First-principles data

r²SCAN predicts that SnAs$_3$ [Pmm2] has a unit-cell volume (Z = 1) of 93.16 Å³.
r²SCAN predicts that SrRhSi [P2$_1$3] has a unit-cell volume (Z = 4) of 271.0 Å³.
r²SCAN+rVV10 predicts that AgZnInSe$_3$ [C222$_1$] has a unit-cell volume of 619.0 Å³ and a number of formula units Z of 4.
PET-OMat-S+D3(BJ) (machine-learned potential) predicts that Hg$_6$TeS$_5$ [P31m] has a unit cell volume of 328.3 Å³ and a number of formula units Z of 1.
PBEsol predicts that Zn3CdSSe2Te [Cm] has a volume of the conventional unit cell of 387.3 Å³ and a number of formula units Z of 2.
SevenNet-0 (machine-learned potential) gives Fe$_3$Ga$_2$SiGe$_3$ [Cmcm] a volume of the unit cell (Z = 4) of 499.5 Å³.
vdW-DF-C09 gives face-centered cubic Ir a unit cell volume of 56.74 Å³, a number of atoms in the cell of 4 and a volume per atom of 14.18 Å³.
GAM predicts that Ca$_2$Mg$_4$Te$_3$S$_3$ [C2/m] has a cell volume V of 617.7 Å³ and a number of formula units Z of 2.
r²SCAN+rVV10 gives Pr2Zn2I [P63/mmc] a unit-cell volume of 272.3 Å³, a number of atoms in the cell of 10 and a volume per atom of 27.23 Å³.
vdW-DF gives CsKRb2Te2 [P-3m1] a unit cell volume of 269.2 Å³, a number of atoms in the cell of 6 and a volume per atom of 44.86 Å³.
r²SCAN gives Cu$_2$GeSe$_3$ [Cc] a cell volume of 517.2 Å³ and a number of formula units Z of 4.
r²SCAN gives CoFe [Pm-3m] a unit cell volume (Z = 1) of 22.99 Å³.
r²SCAN+rVV10 predicts that PtInS$_4$ [P-1] has a conventional cell volume (Z = 2) of 302.9 Å³.
PBE+U gives ScSb2CoO6 [C2/c] a unit-cell volume of 536.8 Å³ and a number of formula units Z of 4.
MACE-MPA-0 (machine-learned potential) gives Al$_2$Ge [I4/mcm] a conventional cell volume (12 atoms) of 221.9 Å³ and a volume per atom of 18.49 Å³.
rMS-RPBEl gives K$_2$Au [P6/mmm] a unit cell volume of 114.2 Å³ and a number of formula units Z of 1.
r²SCAN+rVV10 predicts that MnHf3Se7 [Pnma] has a cell volume V (Z = 4) of 1065 Å³ and a volume per atom of 24.21 Å³.
AM05 predicts that Ba$_4$Mg$_3$Cu [P4/mmm] has a cell volume V (8 atoms) of 294.9 Å³.
r²SCAN predicts that Pt2O3F2 [C2/m] has a volume of the conventional unit cell (28 atoms) of 331.8 Å³.
r²SCAN predicts that Ba$_6$Zr$_4$O$_{13}$ [P4/mmm] has a unit cell volume of 395.1 Å³ and a number of formula units Z of 1.
LDA gives orthorhombic Ta2WVS8 [Imm2, No. 44] a cell volume V (24 atoms) of 413.6 Å³ and a volume per atom of 17.23 Å³.
r²SCAN gives Ta2Se3 [P21/m] a unit cell volume of 203.5 Å³ and a number of atoms in the cell of 10.
r²SCAN+rVV10 gives IrSe$_2$ [P-1] a unit-cell volume (Z = 2) of 128.2 Å³.
r²SCAN predicts that SrInVF6 [P312] has a volume of the conventional unit cell (9 atoms) of 164.9 Å³.
r²SCAN+rVV10 predicts that B1 TlCl has a unit cell volume of 258.0 Å³, a number of formula units Z of 4 and a volume per atom of 32.25 Å³.
r²SCAN predicts that Mg$_8$Ru$_4$Al$_3$In [Imm2] has a unit cell volume of 573.8 Å³ and a number of atoms in the cell of 32.
PBEsol predicts that La$_2$NbCrGe$_6$ [P-3m1] has a unit-cell volume of 191.3 Å³ and a number of atoms in the cell of 10.
revPBE predicts that KYS2 [R-3m] has a unit cell volume (hexagonal axes) of 324.5 Å³, a number of atoms in the cell of 12 and a volume per atom of 27.04 Å³.
PBEsol gives ScInAl$_2$N$_4$ [P-42m] a unit cell volume (8 atoms) of 99.98 Å³ and a volume per atom of 12.50 Å³.
HSE06 gives Na$_2$ZrTeO$_6$ [R-3] a conventional cell volume (hexagonal axes, 30 atoms) of 358.8 Å³.
r²SCAN+D3(BJ) gives Bi4As2S3 [P-3m1] a unit cell volume (9 atoms) of 236.7 Å³.
r²SCAN gives YGaAl2 [P4/mmm] a unit cell volume (4 atoms) of 76.04 Å³ and a volume per atom of 19.01 Å³.